orthorhombic CdBeS₂ in Pmc2₁ | DFT-r2SCAN | principal EFG component Vzz at the Cd site: -5.58 ×10²¹ V/m² | electric field gradient asymmetry η at the cadmium nucleus: 0.43 | principal EFG component Vzz at the Be site: -0.109 ×10²¹ V/m² | electric field gradient asymmetry η at the beryllium nucleus: 0.74 | magnitude of the Be quadrupole coupling constant: 0.139 MHz | max. NQR freq. (Be): 0.075 MHz
USe2Cl in Cmcm | r2SCAN+rVV10 | magnitude of the U spin magnetic moment with spin-orbit coupling: 1.30 μ_B | magnitude of the Se spin magnetic moment with spin-orbit coupling: 0.16 μ_B
tetragonal Cs₂PdI₂Cl₄ in I4/mmm, (100) facet, 12.1 Å film | DFT-PBEsol | surface EA: 5.63 eV
monoclinic InWO₂ in C2/m | r2SCAN+U (remark: without LO-TO splitting) | top zone-centre optical mode: 474 cm⁻¹
KTP-type KGeO(PO₄) | DFT-r2SCAN | modulus of elasticity in shear: 62 GPa | E: 156 GPa
monoclinic K₂OsBr₂Cl₄ in C2/m | r2SCAN+rVV10 shifted to the HSE06 gap | n at 589 nm along the indicatrix axis 53° from the crystallographic c axis: 1.93 | index of refraction at 41° to the b-axis for a wavelength of 589 nm: 1.98 | refractive index at 589 nm in a direction 35° from the a axis: 2.38
orthorhombic ZrFeP in Pnma | DFT-r2SCAN | r.m.s. amplitude of vibration of zirconium parallel to the a axis at 298 K: 0.059 Å | rms displacement of Zr along the b axis at 298 K: 0.059 Å | rms thermal displacement of Zr atoms parallel to c at 298 K: 0.058 Å | r.m.s. amplitude of vibration of iron parallel to the a axis at 298 K: 0.067 Å | rms displacement of Fe along the b axis at 298 K: 0.086 Å | rms thermal displacement of Fe atoms parallel to c at 298 K: 0.066 Å
monoclinic NaSr₂NpO₆ in P2₁/c, neptunium-237 Mössbauer spectra | DFT-r2SCAN | δIS (Np, rel. to NpAl₂): -85 mm/s | Mössbauer quadrupole coupling of neptunium: -18.13 mm/s | principal EFG component Vzz at the Np site: -9.27 ×10²¹ V/m² | electric field gradient asymmetry η at the neptunium nucleus: 0.64
rutile VO₂ | r2SCAN+U | Curie point Tc: 74 K | mean-field transition temperature TMF: 97 K | Curie–Weiss temperature: 97 K | magnon band width: 100 meV | magnon stiffness constant D: 85 meV Å² | Aex: 1.2 pJ/m [lab value: Curie-Weiss temperature = -629 K (fit above the metal-insulator transition)]
trigonal Rh₃Zn₂Ge in P3̄m1 | DFT-r2SCAN | DOS at the Fermi level: 0.22 per eV per atom
trigonal Ge₃N₄ in P31c, germanium self-interstitial | r2SCAN with HSE06 band edges | PL band width W(300 K) for hole capture by the +1 state: 0.58 eV
orthorhombic NiPt₂Cu₃ in Pmmm | OFR2 | enthalpy of formation: -0.09 eV/atom
sphalerite (ZnS), (110) facet, ZnS termination above ZnS | DFT-r2SCAN | E_surf: 0.55 J/m2
In₀.₁₈₇₅Al₀.₈₁₂₅P₀.₈₁₂₅Sb₀.₁₈₇₅/In₀.₅Al₀.₅P heterojunction, pseudomorphic on GaP₀.₆₂₅Sb₀.₃₇₅(001) | HSE06 with spin–orbit coupling | VBM of the first layer relative to the second layer: 0.310 eV | calculated Eg(first layer): 1.743 eV | calculated Eg(second layer): 2.169 eV
orthorhombic Mg₂Cd₄SeTe₅ in Pmm2, neutral tellurium vacancy (site 4 of 5), 24-atom cell, from the pure elements | vdW-DF3-opt1 (remark: doubtful: it includes the strain energy of another functional's geometry) | E_f: 2.66 eV
fcc Pt(110)/orthorhombic Sr₂Ta₂O₇(010) | r2SCAN+rVV10 (remark: this method failed a lab check: work of separation) | work of separation W_sep: 1.40 J/m2